Simulation summary

PET-OMat-S+D3(BJ) (machine-learned potential) run on HfSSe in P3m1 finished: cell volume = 274.7 Å³, number of atoms in the cell = 12
MS0 run on PdPt5 in Cmmm finished: cell volume = 175.8 Å³, number of formula units Z = 2, volume per atom = 14.65 Å³
DFT-PBEsol run on TiPtSi in F-43m finished: cell volume = 199.2 Å³, number of atoms in the cell = 12, volume per atom = 16.60 Å³
SevenNet-l3i5 (machine-learned potential) run on O6SnSr2Zr in P4/mbm finished: cell volume = 281.7 Å³, number of atoms in the cell = 20, volume per atom = 14.09 Å³